First-principles data

| Formula | Symmetry | System | Theory | Remark | Electron effective mass [m₀] |
|---|---|---|---|---|---|
| SrMg2(AsO4)2 | P-1, triclinic | - | r2SCAN meta-GGA | - | 0.45 |
| Na3LiBe2F8 | P21/c, monoclinic | - | r2SCAN meta-GGA | - | 0.63 |
| Sr5GeSb2 | Pnma, orthorhombic | - | r2SCAN+rVV10 | - | 0.60 |
| MgAg2TiSe4 | I-4, tetragonal | - | TASK | doubtful | 1.27 |
| CsK2Cu3As2 | R-3m, rhombohedral | - | r2SCAN+rVV10 | - | 0.36 |
| Mg2Zn3Se3Te2 | R3m, rhombohedral | at 1 GPa | SOGGA | - | 0.10 |
| Cs2KAlCl6 | Fm-3m, cubic | - | r2SCAN+rVV10 | - | 0.47 |
| MgHfN2 | Pnma, orthorhombic | - | r2SCAN meta-GGA | - | 0.58 |
| Sb4O7 | P-1, triclinic | - | DFT-LDA | - | 0.88 |
| LuScSe2O6F2 | Pm, monoclinic | - | DFT-LDA | - | 1.93 |
| SrTaO2N | Pc | - | r2SCAN meta-GGA | - | 0.51 |
| Ca5Mo2N7 | P-1, triclinic | - | r2SCAN meta-GGA | - | 2.40 |
| CdHgZn4Te6 | P3m1 | - | DFT-LDA | - | 0.05 |
| Pb2SmAl3O8 | Pn-3m | - | r2SCAN meta-GGA | - | 0.79 |
| CsKAu2 | Amm2, orthorhombic | - | r2SCAN meta-GGA | - | 0.28 |
| Ba2CoO4 | P21/c, monoclinic | - | r2SCAN+U | - | 8.40 |
| RbK4Cl5 | C2/m | - | r2SCAN+rVV10 | - | 0.45 |
| Rb2Li4Ac2BiSb3 | Cm | - | GGA-PBEsol | doubtful | 0.60 |
| Cs2MnAuS4 | Amm2, orthorhombic | - | r2SCAN+rVV10 | - | 0.73 |
| NaCaLuH6 | P-6, hexagonal | - | optB86b-vdW | - | 1.08 |
| Cs2EuI4 | I4/mmm, tetragonal | - | r2SCAN+rVV10 | - | 0.50 |
| Rb2NaTcO4 | I-4, tetragonal | - | HSE06 hybrid DFT | - | 1.52 |
| Sr2SnAsP | P21/m, monoclinic | - | r2SCAN+rVV10 | - | 0.30 |
| LaYLuF3Br6 | Cm, monoclinic | - | optPBE-vdW | doubtful | 6.22 |